formula & space group & method & result \\
\hline
TaCu4Zn5 & P4/mmm & r²SCAN & unit-cell volume 130.9 Å³; number of formula units Z 1 \\
O2 Sr1 Zn1 & P3_121 & rigid-ion Morse (force field) & cell volume 185.5 Å³; number of atoms in the cell 12 \\
Ti3Nb3Pb2 & R32 & r²SCAN & cell volume V (hexagonal axes, 24 atoms) 452.2 Å³ \\
ZnCdAs4 & F222 & r²SCAN & volume of the conventional unit cell 561.3 Å³; number of formula units Z 4 \\